{"formula": "GeAs2O4", "sg": "#14", "case": "F incorporated on the O sublattice, site 4e at 0.17 0.7 0.52", "xc": "r²SCAN with HSE06 band edges", "remark": "further charges may be stable", "unpaired-spin count for q = +1": 0.00, "unpaired-spin count for q = 0": 1, "unpaired-spin count for q = -1": 0.00}
{"formula": "post-perovskite MgGeO3", "case": "Li incorporated on the Mg sublattice", "xc": "r²SCAN with HSE06 band edges", "remark": "further charges may be stable", "unpaired-spin count for q = 0": 1, "unpaired-spin count for q = -1": 0.00}